Computed values

When Zn2SnSe4 (I-42m) is calculated with DFT (r2SCAN), the total magnetic moment per formula unit is 0.00 μB.